Computed values

| crystal | space group | method | result |
|---|---|---|---|
| tetragonal Rh2NiFe5 | I4/mmm, No. 139 | r2SCAN+SOC | μ₀M_spin 2.11 T |
| monoclinic RuCoSr3O6 | C2/c, No. 15 | r2SCAN+U | B_0 114 GPa |
| tetragonal HfRb2FBr5 | I4mm, No. 107 | PBEsol | atomic volume 32.2 A^3/atom |
| orthorhombic Ga5Rh6Ta | Cmmm, No. 65 | r2SCAN | mean imaginary dielectric constant ε₂ due to interband transitions at wavelengths of 800 to 2500 nm 22 |
| cubic CuPtTiMg | F-43m, No. 216 | r2SCAN | ħω_p 4.13 eV; rms Fermi velocity ⟨v_F²⟩^(1/2) 3.66 ×10⁵ m/s; bulk resistivity × electron mean free path 10.7 ×10⁻¹⁶ Ω m² |
| monoclinic CrScNa2O4 | P2/m, No. 10 | SCAN+rVV10 | atomic volume 10.8 A^3/atom |
| hexagonal scandium(III) selenite | P6_3/m, No. 176 | r2SCAN | theoretical density 3.51 g cm⁻³; formation energy with respect to competing phases -32 meV per atom; energy of cohesion 4.88 eV per atom |
| orthorhombic Hf3P (131) surface | Cmcm, No. 63 | r2SCAN | workfunction 3.78 eV |